Task: estimate the r2SCAN + SOC result for holes in KSnSb in P63mc (remark: The undoped crystal's own electrons and holes change the coefficient by 10 μV/K or more up to 10¹⁸ per cm³ at 600 K and up to 10¹⁹ at 900 K, and the second set's often at heavier doping and lower temperature too. Those values, of which some even have their sign reversed, hang on the gap, and on giving electrons and holes the same relaxation time. r2SCAN usually makes a gap too narrow. HSE06 gives these bands a gap of 0.64 eV).
Answer: maximum PF/τ at 300 K 3.1 ×10¹⁰ W/(m K² s), maximum PF/τ at 600 K 9.2 ×10¹⁰ W/(m K² s) and maximum PF/τ at 900 K 16 ×10¹⁰ W/(m K² s)

Q: What does HSE06 + SOC give for positive charge carriers (holes) in hydrogen trititanate (Ti₃O₅(OH)₂) in C2/m, #12 (remark: The holes are so heavy that they may hop rather than move in bands, which the calculation assumes)?
A: The maximum PF/τ at 600 K is 7.2 ×10¹⁰ W/(m K² s) and the maximum PF/τ at 900 K is 7.3 ×10¹⁰ W/(m K² s).

Q: What does r2SCAN + SOC give for positive charge carriers (holes) in LuBiO₃ in Pnma, #62?
A: The maximum PF/τ at 300 K is 6.4 ×10¹⁰ W/(m K² s), the maximum PF/τ at 600 K is 18 ×10¹⁰ W/(m K² s) and the maximum PF/τ at 900 K is 25 ×10¹⁰ W/(m K² s).

Task: estimate the r2SCAN + SOC result for electrons in Sr4AsNTe in Cmcm (remark: The undoped crystal's own electrons and holes change the coefficient by 10 μV/K or more up to 10¹⁸ per cm³ at 900 K, and the second set's often at heavier doping and lower temperature too. Those values hang on the gap, and on giving electrons and holes the same relaxation time. r2SCAN usually makes a gap too narrow. HSE06 gives these bands a gap of 1.13 eV).
Answer: maximum PF/τ at 300 K 2.8 ×10¹⁰ W/(m K² s), maximum PF/τ at 600 K 7.5 ×10¹⁰ W/(m K² s) and maximum PF/τ at 900 K 13 ×10¹⁰ W/(m K² s)

Task: estimate the HSE06 + SOC result for positive charge carriers (holes) in BaMg₂Sb₂ in P3̄m1, #164.
Answer: maximum PF/τ at 300 K 5.3 ×10¹⁰ W/(m K² s), maximum PF/τ at 600 K 15 ×10¹⁰ W/(m K² s) and maximum PF/τ at 900 K 29 ×10¹⁰ W/(m K² s)

Task: estimate the r2SCAN + SOC result for positive charge carriers (holes) in hexagonal Sb₂Te in P3̄m1, #164 (remark: The undoped crystal's own electrons and holes change the coefficient by 10 μV/K or more up to 10¹⁹ per cm³ at 300 K, up to 10²⁰ at 600 K and up to 10²⁰ at 900 K, and the second set's often at heavier doping and lower temperature too. Those values, of which some even have their sign reversed, hang on the gap, and on giving electrons and holes the same relaxation time. r2SCAN usually makes a gap too narrow).
Answer: (S²σ/τ)_max at T = 300 K subject to abs(S) ≥ 100 μV/K 13 ×10¹⁰ W/(m K² s) and (S²σ/τ)_max at T = 600 K subject to abs(S) ≥ 100 μV/K 24 ×10¹⁰ W/(m K² s)

Task: estimate the r2SCAN + SOC result for electrons in CdSnSbP in I212121 (remark: The undoped crystal's own electrons and holes change the coefficient by 10 μV/K or more up to 10¹⁸ per cm³ at 600 K and up to 10¹⁹ at 900 K, and the second set's often at heavier doping and lower temperature too. Those values hang on the gap, and on giving electrons and holes the same relaxation time. r2SCAN usually makes a gap too narrow. HSE06 gives these bands a gap of 0.28 eV).
Answer: maximum PF/τ at 300 K 3.0 ×10¹⁰ W/(m K² s), maximum PF/τ at 600 K 11 ×10¹⁰ W/(m K² s) and maximum PF/τ at 900 K 22 ×10¹⁰ W/(m K² s)

Task: estimate the HSE06 + SOC result for electrons in Sr2Bi2O5 in Pnma.
Answer: maximum PF/τ at 300 K 21 ×10¹⁰ W/(m K² s), maximum PF/τ at 600 K 45 ×10¹⁰ W/(m K² s) and maximum PF/τ at 900 K 67 ×10¹⁰ W/(m K² s)

Task: estimate the r2SCAN + SOC result for positive charge carriers (holes) in Rb₃TlO₃ in P2₁/c, #14 (remark: The holes are so heavy that they may hop rather than move in bands, which the calculation assumes).
Answer: maximum PF/τ at 600 K 1.8 ×10¹⁰ W/(m K² s) and maximum PF/τ at 900 K 1.8 ×10¹⁰ W/(m K² s)

Task: estimate the r2SCAN + SOC result for holes in MgHfPt2Sb2 in I-42d (remark: The undoped crystal's own electrons and holes change the coefficient by 10 μV/K or more up to 10¹⁹ per cm³ at 300 K, up to 10¹⁹ at 600 K and up to 10²⁰ at 900 K, and the second set's often at heavier doping and lower temperature too. Those values hang on the gap, and on giving electrons and holes the same relaxation time. HSE06 gives these bands a gap of 0.07 eV).
Answer: maximum PF/τ at 300 K 4.3 ×10¹⁰ W/(m K² s), maximum PF/τ at 600 K 16 ×10¹⁰ W/(m K² s) and maximum PF/τ at 900 K 35 ×10¹⁰ W/(m K² s)

Q: What does r2SCAN + SOC give for electrons in SrBr2·H2O in Pnma?
A: The maximum PF/τ at 300 K is 2.6 ×10¹⁰ W/(m K² s), the maximum PF/τ at 600 K is 8.7 ×10¹⁰ W/(m K² s) and the maximum PF/τ at 900 K is 17 ×10¹⁰ W/(m K² s).

Q: What does HSE06 + SOC give for electron carriers in SrBiGaO₅ in C2/c, #15?
A: The maximum PF/τ at 300 K is 2.5 ×10¹⁰ W/(m K² s), the maximum PF/τ at 600 K is 6.8 ×10¹⁰ W/(m K² s) and the maximum PF/τ at 900 K is 12 ×10¹⁰ W/(m K² s).

Task: estimate the r2SCAN + SOC result for positive charge carriers (holes) in SrYCuTe₂Se in Cmcm, #63 (remark: The undoped crystal's own electrons and holes change the coefficient by 10 μV/K or more up to 10¹⁸ per cm³ at 900 K, and the second set's often at heavier doping and lower temperature too. Those values hang on the gap, and on giving electrons and holes the same relaxation time. r2SCAN usually makes a gap too narrow. HSE06 gives these bands a gap of 1.10 eV).
Answer: (S²σ/τ)_max at T = 300 K subject to abs(S) ≥ 100 μV/K 4.6 ×10¹⁰ W/(m K² s)

Q: What does r2SCAN + SOC give for electron carriers in filled skutterudite ThOs₄As₁₂ (remark: The undoped crystal's own electrons and holes change the coefficient by 10 μV/K or more up to 10¹⁹ per cm³ at 600 K and up to 10²⁰ at 900 K, and the second set's often at heavier doping and lower temperature too. Those values, of which some even have their sign reversed, hang on the gap, and on giving electrons and holes the same relaxation time. r2SCAN usually makes a gap too narrow. HSE06 gives these bands a gap of 0.65 eV)?
A: The maximum PF/τ at 300 K is 23 ×10¹⁰ W/(m K² s), the maximum PF/τ at 600 K is 38 ×10¹⁰ W/(m K² s) and the maximum PF/τ at 900 K is 52 ×10¹⁰ W/(m K² s).

Q: What does HSE06 + SOC give for positive charge carriers (holes) in SrZnBi₂ in I4/mmm, #139?
A: The maximum PF/τ at 300 K is 18 ×10¹⁰ W/(m K² s), the maximum PF/τ at 600 K is 29 ×10¹⁰ W/(m K² s) and the maximum PF/τ at 900 K is 20 ×10¹⁰ W/(m K² s).

Task: estimate the HSE06 + SOC result for positive charge carriers (holes) in cubic potassium cadmium fluoride in Pm3̄m, #221.
Answer: maximum PF/τ at 300 K 35 ×10¹⁰ W/(m K² s), maximum PF/τ at 600 K 65 ×10¹⁰ W/(m K² s) and maximum PF/τ at 900 K 90 ×10¹⁰ W/(m K² s)